Calculated properties

YScO3 (Pnma) by G0W0@r2SCAN → calculated difference between the direct and fundamental G0W0 band gaps without excitonic effects 0.04 eV